* tetragonal SnIrMg (P4/nmm, no. 129): GGA-PBEsol volume of the unit cell 115.5 Å³, number of atoms in the cell 6
* BaInPbH (R3m): r2SCAN+rVV10 volume of the unit cell (hexagonal axes, 24 atoms) 671.3 Å³
* trigonal TiO2 (titanium dioxide) (P3121, no. 152): GGA-PBE volume of the unit cell 181.0 Å³, number of formula units Z 3
* LiScNiSi (F-43m): B3LYP volume of the unit cell 215.1 Å³, number of formula units Z 4, volume per atom 13.45 Å³